We ran PET-OMat-S (machine-learned potential) on cadmium telluride (space group Pmmn) and found that its unit cell volume is 477.6 Å³ and its number of atoms in the cell is 12.
We ran MACE-MPA-0 (machine-learned potential) on Pt<sub>5</sub>Rh<sub>2</sub>Ru<sub>7</sub> (space group P3m1) and found that its unit cell volume (Z = 1) is 203.6 Å³.
We ran DFT (PBE) on Ni<sub>4</sub>Pt (space group C2/m) and found that its volume of the conventional unit cell is 121.7 Å³ and its number of atoms in the cell is 10.
When NbRb<sub>2</sub>PAs (space group Immm) is calculated with DFT (PBEsol), the volume of the unit cell is 310.8 Å³ and the number of atoms in the cell is 10.
We ran r2SCAN meta-GGA on In4Ga2Bi3 (space group R-3m) and found that its unit cell volume (hexagonal axes) is 729.3 Å³ and its number of atoms in the cell is 27.
When AlNiRhMn (space group F-43m) is calculated with PET-OMat-S (machine-learned potential), the unit-cell volume (Z = 4) is 208.1 Å³ and the volume per atom is 13.01 Å³.
We ran DFT (PBEsol) on In3P2As (space group Pmn21) and found that its volume of the conventional unit cell (12 atoms) is 315.3 Å³.
When SrBaO<sub>2</sub> (space group P4/nmm) is calculated with r2SCAN meta-GGA, the cell volume is 154.7 Å³ and the number of atoms in the cell is 8.
We ran DFT (PBEsol) on PtRh<sub>2</sub>Mo<sub>3</sub> (space group P3m1) and found that its unit cell volume is 88.11 Å³ and its number of atoms in the cell is 6.
We ran r2SCAN meta-GGA on PuOTe (space group P4/nmm) and found that its unit cell volume (6 atoms) is 122.1 Å³.
We ran r2SCAN meta-GGA on Al<sub>2</sub>MnGeN<sub>4</sub> (space group Pmn2<sub>1</sub>) and found that its cell volume is 178.6 Å³ and its number of formula units Z is 2.
When SnCdAgNaS<sub>4</sub> (space group I-4) is calculated with BLYP, the volume of the conventional unit cell is 452.4 Å³, the number of formula units Z is 2 and the volume per atom is 28.27 Å³.
We ran DFT (PBEsol) on ZrY<sub>5</sub>N<sub>6</sub> (space group C2/m) and found that its cell volume V (Z = 2) is 330.2 Å³.
When Bi<sub>3</sub>InZr<sub>5</sub> (space group P6<sub>3</sub>/mcm) is calculated with r2SCAN meta-GGA, the unit cell volume (18 atoms) is 416.3 Å³.
When Au<sub>6</sub>Sb<sub>3</sub>Te<sub>2</sub>Se (space group Cm) is calculated with PET-OMAD-S (machine-learned potential), the unit cell volume is 544.5 Å³, the number of atoms in the cell is 24 and the volume per atom is 22.69 Å³.
When In<sub>4</sub>N<sub>2</sub>PAs (space group I-4) is calculated with r2SCAN meta-GGA, the unit cell volume is 328.9 Å³, the number of atoms in the cell is 16 and the volume per atom is 20.55 Å³.
We ran SevenNet-0 (machine-learned potential) on BaMnPBi (space group I4/mmm) and found that its volume of the unit cell (Z = 4) is 444.6 Å³ and its volume per atom is 27.79 Å³.
We ran r2SCANh on ilmenite-type MnNiO<sub>3</sub> and found that its volume of the conventional unit cell (hexagonal axes) is 278.7 Å³, its number of atoms in the cell is 30 and its volume per atom is 9.290 Å³.
When GaAlSe<sub>3</sub> (space group Cc) is calculated with SevenNet-l3i5 (machine-learned potential), the volume of the unit cell is 582.1 Å³ and the number of atoms in the cell is 20.
We ran PET-OMat-S (machine-learned potential) on WFeCa<sub>2</sub>O<sub>6</sub> (space group Fm-3m) and found that its unit cell volume (Z = 4) is 489.4 Å³ and its volume per atom is 12.24 Å³.
We ran r2SCAN+rVV10 on K<sub>2</sub>Rb<sub>2</sub>SI<sub>2</sub> (space group I4/mmm) and found that its cell volume is 638.1 Å³ and its number of atoms in the cell is 14.
When Co<sub>2</sub>AgO<sub>4</sub> (space group C2/m) is calculated with r2SCAN+U, the volume of the unit cell (14 atoms) is 149.5 Å³.
When PdCd (space group P-6m2) is calculated with DFT (PBE), the unit cell volume (2 atoms) is 35.75 Å³ and the volume per atom is 17.87 Å³.
We ran AM05 on PdBaAs (space group P-6m2) and found that its unit cell volume (3 atoms) is 76.76 Å³ and its volume per atom is 25.59 Å³.